First-principles data

HgKLiS₂ (I4̄m2, No. 119) by DFT-r2SCAN -> enthalpy of formation -1.0 eV atom⁻¹
Ga₂InTe₄ (I4̄2m, No. 121) by DFT-HSE06 (remark: doubtful: it includes the strain energy of another functional's geometry) -> enthalpy of formation -0.3 eV atom⁻¹
Ti5MoPt2 (I4/mmm) by DFT-r2SCAN -> enthalpy of formation -0.6 eV atom⁻¹
Hf₃NRh (Cmcm, No. 63) by DFT-r2SCAN -> enthalpy of formation -1.2 eV atom⁻¹
MnPd₁₄V (P4/mmm, No. 123) by DFT-r2SCAN -> enthalpy of formation -0.2 eV atom⁻¹
NiYZn₄ (P6̄m2, No. 187) by OFR2 -> enthalpy of formation -0.4 eV atom⁻¹
Cd2PCl (R3m) by DFT-r2SCAN -> enthalpy of formation -0.5 eV atom⁻¹
GaInSb₆Y₄ (Cm, No. 8) by vdW-DF-cx (remark: doubtful: it includes the strain energy of another functional's geometry) -> enthalpy of formation -0.5 eV atom⁻¹